Simulation summary

crystal	symmetry	system	theory	remark	result
FeNO2F6	Cmmm	at 6 GPa	r2SCAN+D3(BJ)	-	softest optical mode frequency at q = 0 (negative if unstable) -37.90 1/cm
AgBSe2	I-42d	Se on B's site, in the growth that favours it most	r2SCAN with HSE06 band edges	further charges may be stable	E_form at the VBM (q = 0) 1.70 eV; E_form at the VBM (q = -1) 2.54 eV; E_form at the VBM (q = -2) 4.18 eV; E_form at the VBM (q = -3) 6.19 eV
a-HfAlON (24 at.% Hf, 16.7 at.% Al, 32 at.% O and 27.3 at.% N)	-	-	r2SCAN+rVV10	a learned potential made the glass	κ_min (Cahill-Pohl, 300 K) 1.0 W/m·K; Cahill-Pohl minimum thermal conductivity at high temperature 1.2 W/m·K; longitudinal wave velocity 5.39 km s⁻¹; transverse sound velocity v_t 2.87 km s⁻¹
Bi₅LaO₉	Cm	-	r2SCAN+rVV10	has imaginary modes	most imaginary phonon frequency -68 1/cm; ω_max 630 1/cm; highest longitudinal-optic mode frequency at the Brillouin zone centre 629 1/cm
I₆PbTh	P3̄1c	-	r2SCAN shifted to the HSE06 gap + SOC	-	static refractive index n(0) 2.36; electronic dielectric constant 5.55; refractive index at 589 nm 2.64; Δn (long-wavelength limit) 0.015; Δn at 589 nm 0.046; threshold energy for direct absorption of 1 per micrometer 2.55 eV
BaBi₂Se₄(130) surface	Cmcm	terminated by BaSe over 2 Se	r2SCAN+rVV10	-	outward shift δz of outer Se atoms with respect to mid-slab 0.27 Å; outward shift δz of outer Ba atoms with respect to mid-slab -0.16 Å
Ba3CoNb2O9	P-3m1	-	r2SCAN+U	-	calculated bandgap energy 2.52 eV
NbSi₄Ti	F222	-	r²SCAN	-	longest Nb–neighbour distance in the first coordination sphere 2.825 Å